Computed values

PBE gives W2MoN3 (P-6m2, hexagonal) a volume of 10.4 Å3/atom.